{"formula": "In4AsP3", "sg": "Amm2", "case": "missing arsenic atom", "xc": "HSE", "transition level above valence band (+1/-1) [eV]": 0.91, "transition level below conduction band (+1/-1) [eV]": 0.20}
{"formula": "Cu2InO4", "sg": "I41/a", "xc": "r²SCAN", "elastic constant (C11) [GPa]": 281, "elastic constant (C12) [GPa]": 125, "elastic constant (C13) [GPa]": 113, "elastic constant (C33) [GPa]": 316, "elastic constant (C44) [GPa]": 62.1, "elastic constant (C66) [GPa]": 58.3}
{"formula": "Mg5Pd3Zn", "sg": "P63/mcm", "xc": "r²SCAN", "electrons per atom (filled shells, Pd 4d)": 9.7, "band centre from the Fermi level (filled shells, Pd 4d) [eV]": -3.14, "electrons per atom (filled shells, Zn 3d)": 10, "band centre from the Fermi level (filled shells, Zn 3d) [eV]": -7.61}
{"formula": "Sn5Te6", "sg": "C2/m", "xc": "the bands' velocities (r²SCAN, with PBEsol's spin-orbit correction)", "plasma energy in r2SCAN [eV]": 2.42}
{"formula": "MgSeO3", "sg": "Pnma", "xc": "the Bethe-Salpeter equation for an X-ray absorption spectrum (on r²SCAN's bands)", "remark": "at one of O's 2 sites", "cross-section at the first peak of the O K edge by the Bethe-Salpeter equation [Mb]": 2.95}
{"formula": "InGa3Al3Sb7", "sg": "R3m", "xc": "GGA-PBEsol", "lowest optical phonon at the zone centre (negative if imaginary) [cm⁻¹]": 24.58, "lattice thermal conductivity along the c axis at 300 K [W/(m K)]": 8.646}
{"formula": "CuC2N8·H2O", "sg": "C2/c", "xc": "r²SCAN", "energy above hull [meV/atom]": 340, "cohesive energy [eV/atom]": 4.54, "density [g/cm³]": 2.49}
{"formula": "largely disordered Sr3Rh/HfO2, interfacial oxygen 7 nm⁻²", "xc": "r²SCAN", "remark": "a learned potential made the glass", "work function of the parted electrode [eV]": 2.876}
{"formula": "SrY2O4", "sg": "Fd-3m", "case": "electrons", "xc": "HSE06 with spin–orbit coupling", "Seebeck coefficient at 600 K (doping 1e+18 per cm³) [μV/K]": -483, "Seebeck coefficient at 600 K (doping 1e+19 per cm³) [μV/K]": -288, "Seebeck coefficient at 600 K (doping 1e+20 per cm³) [μV/K]": -118}
{"formula": "Ca6TeSe5", "sg": "C2/m", "case": "electrons", "xc": "r²SCAN with spin–orbit coupling", "highest power factor over relaxation time (300 K) [×10¹⁰ W/(m K² s)]": 11, "highest power factor over relaxation time (600 K) [×10¹⁰ W/(m K² s)]": 28, "highest power factor over relaxation time (900 K) [×10¹⁰ W/(m K² s)]": 48}
{"formula": "Zr3Rh2PdIn2Al", "sg": "Amm2", "xc": "r²SCAN", "bulk modulus [GPa]": 138}
{"formula": "Na2SrGeI6", "sg": "R3", "xc": "r²SCAN+rVV10", "field gradient Vzz (Sr) [×10²¹ V/m²]": 0.184, "field gradient's asymmetry (Sr)": 0.00, "quadrupole coupling size (Sr) [MHz]": 1.36, "highest NQR line (Sr) [MHz]": 0.226, "field gradient Vzz (Ge) [×10²¹ V/m²]": -0.046, "field gradient's asymmetry (Ge)": 0.00}
{"formula": "HgBiSb (01-11)", "sg": "P3m1", "xc": "r²SCAN+rVV10", "surface energy [J/m²]": 0.45}
{"formula": "SnO", "sg": "Cmce", "case": "(110) surface, ending in O over Sn, pattern: 1 of 2 that end so, from the bulk band edges", "xc": "HSE", "surface ionization energy [eV]": 5.32, "expt.": "SnO (P4/nmm): surface ionisation energy 4.65 eV (film, p-type, measured in air, photoelectron spectroscopy in air)"}
{"formula": "T′-lanthanum cuprate", "case": "(100) biaxial strain, ε∥ = -2.25%, ε⊥ = 0", "xc": "r²SCAN", "lowest optical phonon at the zone centre (negative if imaginary) [cm⁻¹]": 133.5}
{"formula": "Ta8In", "sg": "I4/mmm", "xc": "PET-OMat-S (machine-learned potential)", "shear modulus (Hill average) [GPa]": 56.33, "Young's modulus (Hill average) [GPa]": 152.0, "elastic constant C11 [GPa]": 211.1, "elastic constant C12 [GPa]": 155.1, "elastic constant C13 [GPa]": 139.9, "elastic constant C33 [GPa]": 220.6}